Calculated properties

CuCrMo2O8 (#2) by r2SCAN+U => density 3.93 g/cm³, energy above competing phases 44 meV/atom